Pd5Mn2Sb (Pbam) was studied in r²SCAN, where its total magnetic moment per atom equals 0.0 Bohr magnetons per atom.
K2TlPdF6 (C2/m) was studied in r²SCAN, where its total magnetic moment per atom equals 0.0 Bohr magnetons per atom.
Within r²SCAN, Ni6CoSb (P4/mmm) is found to have a total magnetic moment per atom of 0.0 Bohr magnetons per atom.
Within TASK, PtCo6Ge4 (P3m1) (+1.5% biaxial strain in the (0001) plane) is found to have a total magnetic moment per atom of 0.7 Bohr magnetons per atom.
RuTa3 (Fm-3m) was studied in r²SCAN, where its total magnetic moment per atom equals 0.0 Bohr magnetons per atom.
merenskyite (PdTe2) was studied in rev-vdW-DF2, where its total magnetic moment per atom equals 0.0 Bohr magnetons per atom.
Within r²SCAN, Co2Ni12CuAg (Cmmm) is found to have a total magnetic moment per atom of 0.8 Bohr magnetons per atom.
Within r²SCAN, ScC (Pnma) is found to have a total magnetic moment per atom of 0.0 Bohr magnetons per atom.
MnSr2O3 (Immm) was studied in HSEsol, where its total magnetic moment per atom equals 0.5 Bohr magnetons per atom.
CrPuO6H2 (P-1) was studied in r²SCAN, where its total magnetic moment per atom equals 0.4 Bohr magnetons per atom.
V2Cr2Si (R-3m) was studied in r²SCAN, where its total magnetic moment per atom equals 0.0 Bohr magnetons per atom.
CuKS2 (Cmcm) was studied in r²SCAN, where its total magnetic moment per atom equals 0.0 Bohr magnetons per atom.
wolframite-type NbInO4 was studied in r2SCANh, where its total magnetic moment per atom equals 0.0 Bohr magnetons per atom.
Within r2SCAN+rVV10, SnNiSb2S6 (P2_1/c) is found to have a total magnetic moment per atom of 0.0 Bohr magnetons per atom.
PdFeSb (P4/nmm) (spins up-up-down-down) was studied in r²SCAN, where its total magnetic moment per atom equals 0.0 Bohr magnetons per atom.
Ru3Mn5 (Pmmm) was studied in r²SCAN, where its total magnetic moment per atom equals 1.3 Bohr magnetons per atom.
Within r²SCAN, KGd4H3Br8 (Pm) is found to have a total magnetic moment per atom of 0.0 Bohr magnetons per atom.
CuZnNiO3 (Cm) was studied in r2SCAN+U (remark: the magnetic order is undecided), where its total magnetic moment per atom equals 0.2 Bohr magnetons per atom.
PdPtFe6 (Fm-3m) was studied in GGA-PBEsol, where its total magnetic moment per atom equals 2.1 Bohr magnetons per atom.
CaGeO3 (P2_1/c) was studied in r²SCAN, where its total magnetic moment per atom equals 0.0 Bohr magnetons per atom.
Hf12Re5Os4Au5 (P4/mmm) was studied in r²SCAN, where its total magnetic moment per atom equals 0.0 Bohr magnetons per atom.
PtCoBa2O6 (P-3m1) was studied in r2SCAN+U, where its total magnetic moment per atom equals 0.0 Bohr magnetons per atom.
Within r2SCAN+U, spinel In2MnO4 is found to have a total magnetic moment per atom of 0.0 Bohr magnetons per atom.
Be3Ru (Pmmn) was studied in r²SCAN, where its total magnetic moment per atom equals 0.0 Bohr magnetons per atom.
Within r²SCAN, CuPd2Co (R3m) is found to have a total magnetic moment per atom of 0.6 Bohr magnetons per atom.
Within r²SCAN, ZnCo3YB (P6/mmm) is found to have a total magnetic moment per atom of 0.4 Bohr magnetons per atom.
RbBF4 (Pnma) was studied in r²SCAN, where its total magnetic moment per atom equals 0.0 Bohr magnetons per atom.
monoclinic WO2 was studied in r²SCAN, where its total magnetic moment per atom equals 0.0 Bohr magnetons per atom.
Co2Ni (C2/m) was studied in r²SCAN, where its total magnetic moment per atom equals 1.5 Bohr magnetons per atom.
Zr2N2Te (P6_3/mmc) was studied in HSE, where its total magnetic moment per atom equals 0.0 Bohr magnetons per atom.
Within r2SCAN+rVV10, NpCeBr6 (C2/m) is found to have a total magnetic moment per atom of 0.0 Bohr magnetons per atom.
FeZn (P4/mmm) was studied in r²SCAN, where its total magnetic moment per atom equals 1.3 Bohr magnetons per atom.